Simulation summary

phosphoric anhydride (P321, No. 150) was studied in r2SCAN, where its unit-cell volume (Z = 2) equals 140.0 Å³ and its volume per atom equals 10.00 Å³.
ordered In₀.₅Ga₀.₅N (P4̄m2, No. 115) was studied in PBEsol, where its unit-cell volume equals 53.35 Å³, its number of atoms in the cell equals 4 and its volume per atom equals 13.34 Å³.
Hf₃Ru₂Ga (P4/mmm, No. 123) was studied in PBEsol, where its unit-cell volume equals 101.9 Å³ and its number of atoms in the cell equals 6.
ScAl₂F₉ (P4/mmm, No. 123) was studied in PBEsol (remark: doubtful), where its unit-cell volume equals 159.8 Å³ and its number of formula units Z equals 1.
niobium dioxide bromide (Ama2, No. 40) was studied in r²SCAN+rVV10, where its unit-cell volume equals 309.3 Å³ and its number of atoms in the cell equals 16.
FeV2Se4 (C2/m) was studied in r²SCAN+rVV10, where its unit-cell volume equals 265.9 Å³ and its number of atoms in the cell equals 14.
Ti3RuS6 (R-3) was studied in r²SCAN+rVV10, where its unit-cell volume (hexagonal axes, 30 atoms) equals 505.2 Å³.
Within r2SCAN, Sr₄Pt₂Ga₃ (C2/m, No. 12) is found to have a unit-cell volume (18 atoms) of 487.8 Å³.
Pt₂Au (I4/mmm, No. 139) was studied in AM05, where its unit-cell volume (Z = 2) equals 93.22 Å³ and its volume per atom equals 15.54 Å³.
AuH₄WNTe₄ (I4̄, No. 82) was studied in SCAN+rVV10, where its unit-cell volume equals 461.7 Å³ and its number of formula units Z equals 2.
Within GFN1-xTB (tight binding), PtS2 (P-3m1) is found to have a unit-cell volume (3 atoms) of 48.35 Å³.
Within PBEsol, B3 titanium(IV) carbide is found to have a unit-cell volume of 103.0 Å³, a number of formula units Z of 4 and a volume per atom of 12.88 Å³.
Ti3Zn2Ga (P4/mmm) was studied in PET-MAD-S 1.6 (machine-learned potential), where its unit-cell volume equals 91.55 Å³ and its number of atoms in the cell equals 6.
Within SevenNet-0 (machine-learned potential), La₂NiAs (Pnma, No. 62) is found to have a unit-cell volume of 401.8 Å³ and a number of formula units Z of 4.
Sc2Ru3Co (R-3m) was studied in r2SCAN, where its unit-cell volume (hexagonal axes) equals 279.7 Å³, its number of atoms in the cell equals 18 and its volume per atom equals 15.54 Å³.
NaZnCl₃ (R3̄, No. 148) was studied in LDA, where its unit-cell volume (hexagonal axes) equals 621.4 Å³ and its number of atoms in the cell equals 30.
Sr₂LaInS₄ (P4/nmm, No. 129) was studied in r2SCAN, where its unit-cell volume (Z = 2) equals 427.7 Å³.
Within PBEsol, La₂Se₂S (P3̄m1, No. 164) (remark: doubtful: it relaxed to a cell whose proportions differ from the given one's by over 8%) is found to have a unit-cell volume of 136.0 Å³ and a number of formula units Z of 1.
Within PBE+D3(BJ), Li₂InSb (P4/mmm, No. 123) (remark: doubtful: the k-mesh, or the interpolation on it, may be too coarse) is found to have a unit-cell volume of 78.74 Å³, a number of formula units Z of 1 and a volume per atom of 19.68 Å³.
Within PBE+D3(BJ), Ga₂Al₃As₄Bi (R3m, No. 160) is found to have a unit-cell volume (hexagonal axes) of 740.1 Å³ and a number of atoms in the cell of 30.
Li₁₁O₂Br₇ (I4/mmm, No. 139) was studied in PBE, where its unit-cell volume equals 682.8 Å³ and its number of atoms in the cell equals 40.
Zn₃NiS₅ (Cmc2₁, No. 36) was studied in r²SCAN+rVV10, where its unit-cell volume equals 652.7 Å³ and its number of atoms in the cell equals 36.
InGa₃Al₂P₄As₂ (Cm, No. 8) was studied in SevenNet-l3i5+D3(BJ) (machine-learned potential), where its unit-cell volume (Z = 2) equals 522.0 Å³.
LiTaSe₃ (R3c, No. 161) was studied in r2SCAN, where its unit-cell volume (hexagonal axes) equals 663.8 Å³ and its number of atoms in the cell equals 30.